Computed values

1. HfPdAs (I4/mmm, No. 139): DFT-r2SCAN main component Vzz of the EFG tensor at Hf -11.9 ×10²¹ V/m², Hf-site field-gradient asymmetry parameter 0.00, magnitude of e²qQ/h at the Hf site 970 MHz, Hf NQR frequency ν_NQR (highest line) 208 MHz, main component Vzz of the EFG tensor at As 5.96 ×10²¹ V/m², As-site field-gradient asymmetry parameter 0.00
2. Ba2Pd2Pt (Immm, No. 71): DFT-r2SCAN main component Vzz of the EFG tensor at Ba -7.80 ×10²¹ V/m², Ba-site field-gradient asymmetry parameter 0.55, magnitude of e²qQ/h at the Ba site 44.5 MHz, Ba NQR frequency ν_NQR (highest line) 23.4 MHz, main component Vzz of the EFG tensor at Pd 14.1 ×10²¹ V/m², Pd-site field-gradient asymmetry parameter 0.37
3. FeNiAu (Imm2, No. 44): DFT-r2SCAN main component Vzz of the EFG tensor at Fe -1.56 ×10²¹ V/m², main component Vzz of the EFG tensor at Ni 1.49 ×10²¹ V/m², magnitude of e²qQ/h at the Ni site 5.85 MHz, Ni NQR frequency ν_NQR (highest line) 2.93 MHz
4. TiW (P2_1/m, No. 11): DFT-r2SCAN main component Vzz of the EFG tensor at Ti 1.60 ×10²¹ V/m², Ti-site field-gradient asymmetry parameter 0.97, magnitude of e²qQ/h at the Ti site 9.54 MHz, Ti NQR frequency ν_NQR (highest line) 1.84 MHz, main component Vzz of the EFG tensor at W 9.07 ×10²¹ V/m², W-site field-gradient asymmetry parameter 0.36
5. Ta4W2Al3C3 (C2/c, No. 15): DFT-r2SCAN main component Vzz of the EFG tensor at W 1.12 ×10²¹ V/m², W-site field-gradient asymmetry parameter 0.31
6. Sr2LaPt (P4/nmm, No. 129): DFT-r2SCAN main component Vzz of the EFG tensor at La 4.87 ×10²¹ V/m², La-site field-gradient asymmetry parameter 0.00, magnitude of e²qQ/h at the La site 24.3 MHz, La NQR frequency ν_NQR (highest line) 5.20 MHz
7. Nb3CP (Cmcm, No. 63): DFT-r2SCAN main component Vzz of the EFG tensor at C -0.99 ×10²¹ V/m², C-site field-gradient asymmetry parameter 0.21, main component Vzz of the EFG tensor at P -2.32 ×10²¹ V/m², P-site field-gradient asymmetry parameter 0.44
8. RbCeCdSe3 (Cmcm, No. 63): r2SCAN+rVV10 main component Vzz of the EFG tensor at Rb -0.55 ×10²¹ V/m², Rb-site field-gradient asymmetry parameter 0.13, magnitude of e²qQ/h at the Rb site 1.77 MHz, Rb NQR frequency ν_NQR (highest line) 0.885 MHz, main component Vzz of the EFG tensor at Cd -7.32 ×10²¹ V/m², Cd-site field-gradient asymmetry parameter 0.05
9. Sm3MnGaS7 (P6_3, No. 173): DFT-r2SCAN main component Vzz of the EFG tensor at Mn -0.27 ×10²¹ V/m², Mn-site field-gradient asymmetry parameter 0.00, magnitude of e²qQ/h at the Mn site 2.17 MHz, Mn NQR frequency ν_NQR (highest line) 0.651 MHz, main component Vzz of the EFG tensor at Ga -0.54 ×10²¹ V/m², Ga-site field-gradient asymmetry parameter 0.00
10. Mg6Sn2Ge (P-3m1): DFT-r2SCAN main component Vzz of the EFG tensor at Sn 2.47 ×10²¹ V/m², Sn-site field-gradient asymmetry parameter 0.00, main component Vzz of the EFG tensor at Ge -3.61 ×10²¹ V/m², Ge-site field-gradient asymmetry parameter 0.00, magnitude of e²qQ/h at the Ge site 17.1 MHz, Ge NQR frequency ν_NQR (highest line) 2.85 MHz
11. Mn2Zn6Al (Fmmm): DFT-r2SCAN main component Vzz of the EFG tensor at Mn 2.53 ×10²¹ V/m², Mn-site field-gradient asymmetry parameter 0.24, magnitude of e²qQ/h at the Mn site 20.2 MHz, Mn NQR frequency ν_NQR (highest line) 6.00 MHz, main component Vzz of the EFG tensor at Al 1.81 ×10²¹ V/m², Al-site field-gradient asymmetry parameter 0.32
12. Ba2RhAgIn6 (P-3m1, No. 164): DFT-r2SCAN main component Vzz of the EFG tensor at Ag -5.04 ×10²¹ V/m², Ag-site field-gradient asymmetry parameter 0.00, main component Vzz of the EFG tensor at In -12.1 ×10²¹ V/m², In-site field-gradient asymmetry parameter 0.01, magnitude of e²qQ/h at the In site 226 MHz, In NQR frequency ν_NQR (highest line) 37.7 MHz
13. Hf2PdAl (P4/nmm, No. 129): DFT-r2SCAN main component Vzz of the EFG tensor at Pd 1.85 ×10²¹ V/m², Pd-site field-gradient asymmetry parameter 0.00, magnitude of e²qQ/h at the Pd site 29.6 MHz, Pd NQR frequency ν_NQR (highest line) 8.87 MHz, main component Vzz of the EFG tensor at Al 0.89 ×10²¹ V/m², Al-site field-gradient asymmetry parameter 0.00
14. LiPaBr6 (C2, No. 5): r2SCAN+rVV10 main component Vzz of the EFG tensor at Li -0.043 ×10²¹ V/m², Li-site field-gradient asymmetry parameter 0.37, magnitude of e²qQ/h at the Li site 0.042 MHz, Li NQR frequency ν_NQR (highest line) 0.021 MHz, main component Vzz of the EFG tensor at Pa -3.00 ×10²¹ V/m², Pa-site field-gradient asymmetry parameter 0.47
15. Nb4InC2P (P-6m2, No. 187): DFT-r2SCAN main component Vzz of the EFG tensor at P -1.34 ×10²¹ V/m², P-site field-gradient asymmetry parameter 0.00
16. Nd2O3 (Ia-3, No. 206): DFT-r2SCAN main component Vzz of the EFG tensor at O 1.25 ×10²¹ V/m², O-site field-gradient asymmetry parameter 0.80, magnitude of e²qQ/h at the O site 0.771 MHz, O NQR frequency ν_NQR (highest line) 0.211 MHz